[DFT-r2SCAN] InIrO4 in P2/c: states at the Fermi level per eV per atom of its element (In 5s) = 0.016, states at the Fermi level per eV per atom of its element (In 5p) = 0.020, states at the Fermi level per eV per atom of its element (Ir 5d) = 1.10, states at the Fermi level per eV per atom of its element (O 2p) = 0.26
[DFT-r2SCAN] C13H13ClN2O in P-1: r2SCAN gap without the coupling = 2.06 eV
[DFT-r2SCAN] InPt2Sr2 in Immm: resistivity times mean free path along worst axis = 31.5 ×10⁻¹⁶ Ω m²
[PBEsol+DMFT at 600 K with a fixed double counting, paramagnetic] Al2FeY in Cmcm, double counting: fixed, bands: pbesol, kelvin: 600: paramagnet's gap by DMFT = 0.0 eV, mass enhancement by DMFT = 1.80, electronic heat capacity coefficient γ by DMFT, per formula unit = 21.4 mJ/(mol K²), paramagnet's largest lasting local moment along one axis by DMFT = 1.01 μB, largest instantaneous local moment along one axis by DMFT = 1.96 μB
[DFT-r2SCAN] RhPd2Pt in P4/mmm: field gradient Vzz (Rh) = -1.01 ×10²¹ V/m², field gradient's asymmetry (Rh) = 0.00
[DFT-r2SCAN] AgCuGa2Y2 in P3m1: interband ε2 (3 eV) = 6.7, interband ε2 (5 eV) = 9.4
[DFT-r2SCAN] 4H-zinc(II) sulfide: formation energy = -0.98 eV/atom; vs lab value: ZnS (phase not stated): formation enthalpy = -48.5 kcal/mol (298 K)
[r2SCAN+rVV10] AgIn2SbTe2 in Cmc21: rms displacement along one axis at 0 K (Ag) = 0.053 Å, rms displacement along one axis at 0 K (In) = 0.047 Å, rms displacement along one axis at 0 K (Sb) = 0.044 Å, rms displacement along one axis at 0 K (Te) = 0.043 Å
[DFT-r2SCAN] HfTiZn in I4mm: quadrupole coupling size (Ti) = 0.915 MHz, highest NQR line (Ti) = 0.196 MHz, field gradient Vzz (Zn) = -1.49 ×10²¹ V/m², field gradient's asymmetry (Zn) = 0.00, quadrupole coupling size (Zn) = 4.39 MHz, highest NQR line (Zn) = 1.32 MHz
[DFT-r2SCAN] Ni2P2SrY in P63/mmc: permittivity at 633 nm (ε1) = 0.67, permittivity at 633 nm (ε2) = 13
[DFT-r2SCAN] Cs2TiF6 in Fm-3m: bulk modulus = 17 GPa
[r2SCAN+rVV10] Ba3LuS6Y in R-3c: mean Bader basin volume (Ba) = 26.6 Å³, mean Bader basin volume (Lu) = 13.1 Å³, mean Bader basin volume (Y) = 15.5 Å³, mean Bader basin volume (S) = 31.4 Å³
[r2SCAN+rVV10] CsScSe4 in P4/nbm: formation energy = -1.25 eV/atom
[r2SCAN + spin-orbit coupling] orthorhombic tin(II) fluoride, p-type conduction: highest power factor over relaxation time (300 K) = 5.0 ×10¹⁰ W/(m K² s), highest power factor over relaxation time (600 K) = 14 ×10¹⁰ W/(m K² s), highest power factor over relaxation time (900 K) = 24 ×10¹⁰ W/(m K² s)
[DFT-HSE06] MoWAl10 in P312: formation energy = -0.23 eV/atom
[DFT-PBEsol] S2Sc3Se2 in C2/m, +3% biaxial strain in (001), no Poisson relaxation: lowest optical phonon at the zone centre (negative if imaginary) = 98.35 cm⁻¹
[r2SCAN+U] AlIn2MoO6 in R3: rms displacement at 298 K (In, c) = 0.068 Å, rms displacement at 298 K (In, perpendicular to c) = 0.059 Å, rms displacement at 298 K (Al, c) = 0.065 Å, rms displacement at 298 K (Al, perpendicular to c) = 0.060 Å, rms displacement at 298 K (Mo, c) = 0.057 Å, rms displacement at 298 K (Mo, perpendicular to c) = 0.052 Å
[DFT-r2SCAN] O12PtY6 in R-3, at a temperature of 600 K: lattice thermal conductivity = 2.3 W/(m K), isotopically pure lattice thermal conductivity = 2.3 W/(m K), lattice thermal conductivity in 100 nm grains = 2.0 W/(m K), lattice thermal diffusivity = 0.80 mm²/s, isochoric heat capacity = 2.89 MJ/(m³ K), heat capacity weighted anharmonic linewidth percent of frequency = 5.4
[DFT-PBEsol] Hg2Zn4SeTe5 in P3m1: volume = 29.1 Å³/atom
[TASK] In2Ga2S3Se in P3m1: hole mass (harmonic mean over directions) = 0.760 m_e
[DFT-r2SCAN] HfPd2Pt in I4/mmm: quadrupole coupling size (Pd) = 91.9 MHz, highest NQR line (Pd) = 27.6 MHz
[DFT (LDA)] ordered Ba2NBr0.5I0.5 in R-3m: computed band gap = 0.82 eV
[DFT-r2SCAN] Hf2Ga in P63/mmc: mean Bader basin volume (Hf) = 17.8 Å³, mean Bader basin volume (Ga) = 22.1 Å³
[DFT-PBEsol] ordered In1.5Al0.5O3 in P-6m2: lowest optical phonon at the zone centre (negative if imaginary) = 77.22 cm⁻¹, mean electronic relative permittivity = 4.535, long-wavelength refractive index (mean over directions) = 2.130